DFT results

compound & space group & functional & remark & result \\
\hline
cubic CdCu2O4 & #227 & r2SCAN+U & - & unit cell volume (Z = 8) 630.6 Å³; volume per atom 11.26 Å³ \\
HgCd3S2Se2 & Cm & r2SCAN meta-GGA & - & unit cell volume 437.2 Å³; number of formula units Z 2 \\
tetragonal Ni2YSi2 & #139 & DFT (PBE) & - & unit cell volume 150.9 Å³; number of formula units Z 2; volume per atom 15.09 Å³ \\
hexagonal Al2CoZr6 & #189 & EAM (force field) & doubtful: it relaxed to a cell whose proportions differ from the given one's by over 8% & unit cell volume 184.3 Å³; number of atoms in the cell 9 \\
Sr2PtH6 & Cmce & DFT (PBEsol) & - & unit cell volume (36 atoms) 415.1 Å³ \\
monoclinic ZnCdMgS3 & #8 & SevenNet-l3i5 (machine-learned potential) & - & unit cell volume 276.3 Å³; number of atoms in the cell 12; volume per atom 23.03 Å³ \\
InPbSb & P63mc & PET-OMAD-S (machine-learned potential) & - & unit cell volume 183.5 Å³; number of atoms in the cell 6 \\
KYO2 & R-3m & PET-OMAD-S (machine-learned potential) & - & unit cell volume (hexagonal axes, 12 atoms) 188.3 Å³ \\
In4Al2NAs5 & P3m1 & PET-OMat-S (machine-learned potential) & - & unit cell volume 301.1 Å³; number of formula units Z 1 \\
tetragonal Ir2UGe2 & #129 & PET-OMat-S (machine-learned potential) & not the ground state & unit cell volume (10 atoms) 179.7 Å³ \\
orthorhombic Bi2Ag2SeSF4 & #38 & HSE06 hybrid DFT & - & unit cell volume 425.0 Å³; number of formula units Z 2 \\
orthorhombic AlGa2NiPd2Ti3 & #38 & SevenNet-0 (machine-learned potential) & doubtful: it relaxed to a cell whose proportions differ from the given one's by over 8% & unit cell volume (18 atoms) 269.4 Å³; volume per atom 14.97 Å³ \\
monoclinic GaIn2PAs2 & #8 & DFT (PBEsol) & - & unit cell volume (12 atoms) 303.7 Å³ \\
monoclinic Bi2SSeTe & #12 & r2SCAN+D3(BJ) & - & unit cell volume (20 atoms) 603.7 Å³ \\
orthorhombic VInO4 & - & DFT (PBEsol) & - & unit cell volume 326.4 Å³; number of formula units Z 4; volume per atom 13.60 Å³ \\
trigonal ZrHfO2 & #150 & r2SCAN meta-GGA & - & unit cell volume 151.8 Å³; number of atoms in the cell 12; volume per atom 12.65 Å³ \\
rhombohedral AuSrO2 & #166 & r2SCAN meta-GGA & - & unit cell volume (hexagonal axes, Z = 3) 238.6 Å³ \\
trigonal Cu2C2N2SeS & #156 & DFT (PBEsol) & - & unit cell volume (16 atoms) 287.5 Å³ \\
rhombohedral Cu2PdMg2 & #166 & r2SCAN meta-GGA & - & unit cell volume (hexagonal axes, 15 atoms) 220.2 Å³ \\
tetragonal Cu2AgAsSe4 & #111 & MS-B86bl & doubtful: it relaxed to a cell whose proportions differ from the given one's by over 8% & unit cell volume 174.2 Å³; number of formula units Z 1 \\
triclinic Al4Ga3InSbAs7 & #1 & HSE06 hybrid DFT & - & unit cell volume (16 atoms) 388.2 Å³ \\
rhombohedral AlGaAsSb & #160 & DFT (PBEsol) & - & unit cell volume (hexagonal axes, 24 atoms) 618.5 Å³; volume per atom 25.77 Å³ \\
orthorhombic Na3Ba2CaP2Bi & #38 & DFT (PBEsol) & - & unit cell volume (18 atoms) 505.1 Å³ \\
rhombohedral Zn6HgS7 & #160 & PET-MAD-S 1.6 (machine-learned potential) & - & unit cell volume (hexagonal axes) 857.1 Å³; number of atoms in the cell 42 \\
tetragonal Sn3Cd3Zn2O8 & #99 & PBE+D3(BJ) & - & unit cell volume 257.2 Å³; number of atoms in the cell 16 \\
Zn2Cd3S4Te & I-4m2 & PET-OMat-S (machine-learned potential) & - & unit cell volume (20 atoms) 507.3 Å³; volume per atom 25.36 Å³ \\
CaBi3O6 & R-3 & r2SCAN meta-GGA & - & unit cell volume (hexagonal axes, 60 atoms) 963.0 Å³ \\
tetragonal Sn8HgBe7Sb16 & #82 & HSEsol & - & unit cell volume 1788 Å³; number of formula units Z 2 \\
Sn5CdTe5Se & Cm & r2SCAN meta-GGA & - & unit cell volume 754.0 Å³; number of formula units Z 2 \\
hexagonal Hg4Pd2Ra3 & #189 & r2SCAN meta-GGA & - & unit cell volume 279.3 Å³; number of atoms in the cell 9 \\
In4Al3P4As3 & R3m & DFT (PBEsol) & - & unit cell volume (hexagonal axes) 1020 Å³; number of atoms in the cell 42; volume per atom 24.29 Å³ \\
tetragonal Al4Mn4SiGe3 & #107 & PET-OMat-S (machine-learned potential) & - & unit cell volume 350.4 Å³; number of formula units Z 2; volume per atom 14.60 Å³ \\